Calculated properties

trigonal lead bismuth sulfide Pb2Bi2S5 in P-3m1; r²SCAN+rVV10; convex hull distance ΔE_hull 23 meV per atom; atomisation energy per atom 3.49 eV/atom; mass density 7.00 g/cm3; E_form (SOC) -0.407 eV/atom; vs measured: Pb2Bi2S5 (cosalite, Pnma): density = 7.17 g/cm³ (calculated from lattice parameters)
NaBaMoF6 in P312; r²SCAN+U; convex hull distance ΔE_hull 8 meV per atom; mass density 3.94 g/cm3
trigonal thallium magnesium neptunium bromide TlMgNpBr6 in P-31c; r²SCAN+U; convex hull distance ΔE_hull 42 meV per atom; mass density 4.81 g/cm3
trigonal CsDyGeI6 in P312; r²SCAN+rVV10 (remark: 4f levels left out); convex hull distance ΔE_hull 47 meV per atom; mass density 4.31 g/cm3; E_form (SOC) -1.172 eV/atom
monoclinic TeSe3O9 in Cc; r2SCAN; convex hull distance ΔE_hull 96 meV per atom; atomisation energy per atom 3.40 eV/atom; mass density 4.37 g/cm3; E_form (SOC) -0.672 eV/atom
orthorhombic calcium gallium tin oxide Ca2Ga2Sn2O9 in Pbcn; r2SCAN; convex hull distance ΔE_hull 0.0 meV per atom; atomisation energy per atom 5.17 eV/atom; mass density 5.26 g/cm3; E_form (SOC) -2.375 eV/atom
rhombohedral silver magnesium plutonium oxide AgMg2PuO6 in R3; r2SCAN; convex hull distance ΔE_hull 73 meV per atom; atomisation energy per atom 4.88 eV/atom; mass density 6.73 g/cm3; E_form (SOC) -2.286 eV/atom
monoclinic RbMnHP3O10 in C2/c; r²SCAN+U; convex hull distance ΔE_hull 0.0 meV per atom; mass density 2.97 g/cm3
Sr3PbSe4 in Pmmm; r²SCAN+rVV10; convex hull distance ΔE_hull 6 meV per atom; atomisation energy per atom 4.42 eV/atom; mass density 5.42 g/cm3; E_form (SOC) -1.924 eV/atom
trigonal AgMoAsO6 in P-31c; r2SCAN; convex hull distance ΔE_hull 99 meV per atom; atomisation energy per atom 4.53 eV/atom; mass density 5.59 g/cm3
orthorhombic strontium lead cadmium fluoride SrPb2CdF8 in Pmmm; r2SCAN; convex hull distance ΔE_hull 13 meV per atom; atomisation energy per atom 4.24 eV/atom; mass density 6.68 g/cm3; E_form (SOC) -2.886 eV/atom
trigonal rubidium plutonium fluoride Rb2PuF6 in P-3m1; r²SCAN+U; convex hull distance ΔE_hull 54 meV per atom; mass density 5.31 g/cm3